First-principles data

BaFeRh3As3 (Cmme) | r2SCAN | cell volume V (32 atoms): 608.6 Å³
Li3SiO3F (Cmc21) | r2SCAN | cell volume V: 312.0 Å³ | number of atoms in the cell: 32
SnPbAg (#69) | r2SCAN | unit-cell volume: 600.1 Å³ | number of formula units Z: 8 | volume per atom: 25.01 Å³
Rh4IrPtAl6 (P4/mmm) | PBEsol | volume of the unit cell (12 atoms): 160.7 Å³ | volume per atom: 13.39 Å³
Ge2SiC (#115) | r2SCAN | unit cell volume: 65.59 Å³ | number of formula units Z: 1 | volume per atom: 16.40 Å³
IrLaGe (#129) | PBEsol | unit cell volume (6 atoms): 127.7 Å³
Mo3WN4 (#12) | r2SCAN | unit cell volume: 161.0 Å³ | number of formula units Z: 2 | volume per atom: 10.06 Å³
ZrY2N2S2 (#187) | SevenNet-l3i5 (machine-learned potential) | unit cell volume: 133.1 Å³ | number of formula units Z: 1
La2O2ClI (#99) | MACE-MPA-0 (machine-learned potential) | cell volume V: 137.2 Å³ | number of formula units Z: 1 | volume per atom: 22.86 Å³
Ag2MgC2O6 (#147) | rev-vdW-DF2 | unit-cell volume (11 atoms): 132.3 Å³ | volume per atom: 12.03 Å³
SiO2 (#139) | BKS (force field) | conventional cell volume (24 atoms): 421.2 Å³
B4Se4ClF3 (#38) | HSE06+D3 | unit cell volume (24 atoms): 556.8 Å³ | volume per atom: 23.20 Å³
antiperovskite SnY3C | PET-OMat-S (machine-learned potential) | unit cell volume (Z = 1): 116.7 Å³ | volume per atom: 23.34 Å³
cubic SrTiO3 (Pm-3m) | r2SCAN | cell volume: 59.65 Å³ | number of formula units Z: 1
MgLi2SiTe4 (#82) | r2SCAN | cell volume (16 atoms): 492.8 Å³
K4Au4Se3S (Pm) | r2SCAN | conventional cell volume: 390.1 Å³ | number of formula units Z: 1
Fr2TlYbF6 (Fm-3m) | r2SCAN | unit cell volume: 895.2 Å³ | number of atoms in the cell: 40 | volume per atom: 22.38 Å³
Ti2Sc2LiN5 (#2) | HSE06 | volume of the conventional unit cell: 203.0 Å³ | number of formula units Z: 2
Re5WZr3 (#148) | r2SCAN | unit cell volume (hexagonal axes): 1899 Å³ | number of atoms in the cell: 108 | volume per atom: 17.58 Å³
rhombohedral Bi | revTPSS | volume of the conventional unit cell (hexagonal axes): 208.6 Å³ | number of atoms in the cell: 6
MoHgO4 (#13) | PET-OMat-S (machine-learned potential) | volume of the unit cell: 163.3 Å³ | number of formula units Z: 2 | volume per atom: 13.61 Å³
La3B2N3 (P2/m) | PBEsol | unit cell volume: 129.8 Å³ | number of atoms in the cell: 8 | volume per atom: 16.22 Å³
PbTiMg2 (#12) | r2SCAN | unit cell volume: 164.3 Å³ | number of formula units Z: 2 | volume per atom: 20.54 Å³
ZnN6 (#5) | HSE06 | conventional cell volume (Z = 4): 421.4 Å³ | volume per atom: 15.05 Å³